Compound	Symmetry	System	Method	κL along c at 300 K (HSE06, phonon BTE) [W/(m K)]
CuBe2CoO4	P-3m1, no. 164	temperature: 300	HSE	62.89